r²SCAN run on VRuRhGa (F-43m) finished: DOS at the Fermi level = 0.93 per eV per atom
r²SCAN run on Rh2Bi3 (R-3c) finished: DOS at the Fermi level = 0.65 per eV per atom
r²SCAN run on Sc8As3PSe3 (R-3m) finished: DOS at the Fermi level = 0.48 per eV per atom
r²SCAN run on LaRh5SbP2 (P4/mmm) finished: DOS at the Fermi level = 0.31 per eV per atom